Computed values

## D03 Fe3Ga (space group Fm-3m, no. 225), (331) surface
r2SCAN results
surface energy per unit area: 2.01 J/m2

## Al2PSb (space group I-42d, no. 122), (110) surface, d_slab = 8.2 Å
r2SCAN results
surface energy per unit area: 0.79 J/m2

## C5H8O5Zn (space group P21/c), (100) surface, ending in H over H
r2SCAN+rVV10 results
surface energy per unit area: 0.11 J/m2

## CuMgInTe3 (space group Cm, no. 8), (111) surface
r2SCAN+rVV10 results
surface energy per unit area: 0.53 J/m2

## La3Bi2Te (space group Immm, no. 71), (010) surface
r2SCAN+rVV10 results
surface energy per unit area: 0.64 J/m2

## CaSc4Ni5 (space group P4/mmm, no. 123), (101) surface, d_slab = 12.4 Å
MACE-MPA-0 (machine-learned potential) results
surface energy per unit area: 1.44 J/m2

## SnSeTe (space group Pnma, no. 62), (010) surface, d_slab = 8.0 Å
rev-vdW-DF2 results
remark: doubtful: it includes the strain energy of another functional's geometry
surface energy per unit area: 0.31 J/m2

## Zr2AuZn (space group P4/mmm, no. 123), (110) surface, d_slab = 8.7 Å
rev-vdW-DF2 results
remark: doubtful: it includes the strain energy of another functional's geometry
surface energy per unit area: 1.68 J/m2

## Au3TaTe4 (space group P-43m, no. 215), (100) surface, outermost layer a half layer of Au, subsurface 2 Te
r2SCAN+rVV10 results
surface energy per unit area: 0.44 J/m2

## Th2RhCu2 (space group Cmcm, no. 63), (131) surface
PBEsol results
surface energy per unit area: 1.31 J/m2

## La3RuSn (space group P2_1/m, no. 11), (010) surface, d_slab = 7.2 Å
vdW-DF-C09 results
remark: doubtful: it includes the strain energy of another functional's geometry
surface energy per unit area: 1.37 J/m2

## Ni2AuZn (space group Pmmn, no. 59), (100) surface, d_slab = 4.2 Å
r2SCAN results
surface energy per unit area: 1.47 J/m2

## CoSi (space group P2_1/c, no. 14), (210) surface, NM calculation
r2SCAN results
surface energy per unit area: 2.20 J/m2

## Cs2Te2S (space group Pnma, no. 62), (111) surface
r2SCAN+rVV10 results
surface energy per unit area: 0.27 J/m2

## TaNb9 (space group P4/mmm, no. 123), (110) surface, d_slab = 4.6 Å
HSE12s results
remark: doubtful: it includes the strain energy of another functional's geometry
surface energy per unit area: 2.34 J/m2

## Ni3Pt (space group P4/mmm, no. 123), (102) surface, outermost layer Ni3Pt, subsurface Ni3Pt
r2SCAN results
surface energy per unit area: 1.83 J/m2